Calculated properties

Q: What does r2SCAN+D3(BJ) give for TiNbO4 in Pmma, orthorhombic (remark: another spin order may be lower)?
A: The net magnetic moment is 0.98 μB/formula unit.

Task: estimate the r2SCAN result for KNaAs3 in Fddd, orthorhombic.
Answer: total spin moment 0.00 μB per formula unit

Task: estimate the PBEsol result for Ba2MnFeO6 in P4/mmm, tetragonal.
Answer: magnetic moment 6.88 μB per formula unit

Q: What does r2SCAN give for Ni2Pd2Au in I4/mmm, tetragonal?
A: The magnetic moment is 2.02 μB per formula unit.

Task: estimate the r2SCAN result for Na7CN2 in R-3m, rhombohedral.
Answer: magnetic moment 0.00 μB/formula unit

Task: estimate the r2SCAN result for PaPt3B2 in Cmmm (remark: the magnetic order is undecided).
Answer: total magnetic moment per formula unit 0.00 μB

Q: What does r2SCAN give for Sr5Bi3O in Pnma, orthorhombic?
A: The net magnetic moment is 0.00 μB/formula unit.

Q: What does r2SCAN+rVV10 give for PrEuTe2 in R-3m (remark: 4f moments left out; the magnetic order is undecided)?
A: The total magnetic moment is 6.94 μB/formula unit.

Q: What does r2SCAN give for Zr3O in C2/m, monoclinic?
A: The net moment is 0.00 μB/formula unit.

Task: estimate the AM05 result for Rh3Co2 in Cmmm, orthorhombic (remark: another spin order may be lower).
Answer: net moment per formula unit 4.34 μB

Q: What does HISS give for BaV2CoO8 in P-3, trigonal (remark: doubtful: the run may have ended in a false, metastable or unconverged electronic or spin state)?
A: The magnetic moment is 1.00 μB/formula unit.

Task: estimate the HSE06 result for LaCrCl3F3 in Fmm2, orthorhombic (remark: another spin order may be lower).
Answer: magnetic moment per formula unit 3.00 μB